Computed values

Calculations on DyEr3 (P63/mmc) with DFT-r2SCAN (remark: 4f moments left out) yield a magnetic moment of 2.41 μB/formula unit. With DFT-r2SCAN, we obtain for MgCu3ZnSi (R3m) a magnetic moment of 0.00 μB/formula unit. Calculations on MnRh2Al3 (P4/mmm) with DFT (LDA) yield a magnetic moment of 1.53 μB/formula unit. With DFT-r2SCAN, we obtain for Ti6Mn6Fe3Ga2Si (C2/m) a magnetic moment of 14.2 μB/formula unit.